Computed values

With DFT (r2SCAN), we obtain for ordered Ba2SrAl0.5Ga0.5O (space group I4/mmm, #139) a ΔE_f of -1.3 eV/atom. With DFT (r2SCAN), we obtain for Ba2Ag2HfS5 (space group C2/m) a ΔE_f of -1.6 eV/atom.